Crystal, Symmetry, Case, Method, Remark, Result
KMnCl₃, #127, -, PET-OMat-S (machine-learned potential), not the ground state, bulk modulus 32 GPa
Mg₂Zr₂Cd, #139, -, PBEsol, without LO-TO splitting, highest-frequency Γ mode without LO–TO splitting 257 1/cm
BaSrSnTe₃, #12, -, r2SCAN, -, E_f -1.43 eV/atom
Cs₃La₂PaSe₆, #12, -, HSE06, -, calculated band gap 0.00 eV
Sr2Pb2Cu2RuO8Cl, P4/mmm, -, r2SCAN+U, -, average Bader charge of Sr 1.65 e; average Bader charge of Pb 1.32 e; average Bader charge of Cu 1.16 e; average Bader charge of Ru 2.14 e; average Bader charge of O -1.20 e; average Bader charge of Cl -0.77 e
TiNb, Fd-3m, -, r2SCAN, -, minimum optical phonon frequency ω_min at the Γ point (imaginary modes negative) 73.74 1/cm
CdScO(AsO₄), #15, -, r2SCAN, -, 4p orbital population per As atom (occupied states) 1.2; normalized first moment of the occupied As 4p projected density of states about the VBM -5.16 eV; 2p orbital population per O atom (occupied states) 5.0; normalized first moment of the occupied O 2p projected density of states about the VBM -2.63 eV
RbBiS2, R-3m, -, r2SCAN+rVV10, -, K/μ 1.76; longitudinal sound velocity vL 3.85 km/s; sound velocity vT (shear mode) 2.19 km/s; mean sound speed 2.43 km/s; characteristic Debye temperature Θ 238 K; minimum lattice thermal conductivity 0.49 W m-1 K-1
SrTiTeO₆, #163, -, r2SCAN, -, hole eff. mass (ab plane) 5.0 m0; effective mass of holes in the c direction 6.7 m0
CaCuO2, Cmmm, -, r2SCAN, -, energy above the convex hull 57 meV per atom; E_coh per atom 4.87 eV/atom; density 4.80 g cm⁻³
Sr₄Zn₃Ge, #25, -, r2SCAN, -, stiffness coefficient c44 19.3 GPa; stiffness coefficient c55 13.8 GPa; stiffness coefficient c66 19.6 GPa
Zr₂HfN, #194, -, HSE06, -, calculated band gap 0.00 eV
MgBeS₂, #122, "point defect V_Mg, in the growth limit that most favours this defect", r2SCAN with HSE06 band edges, -, defect formation enthalpy with the Fermi energy at midgap 1.43 eV
ordered BaGa₀.₅Al₀.₅, #160, "point defect V_Al⁰, 28-atom simulation cell, with respect to the elemental phases", optB88-vdW, doubtful: it includes the strain energy of another functional's geometry, formation energy E_f 1.53 eV
cubic ZrAl₃, -, -, r2SCAN, -, net magnetic moment μ 0.00 μB/atom
GeAsSe, Pnna, at 600 K, r2SCAN+rVV10, -, median free path of the heat carriers 22 nm; median phonon group velocity (heat-carrying modes) 1.7 km/s; median lifetime of the phonons responsible for heat conduction 12 ps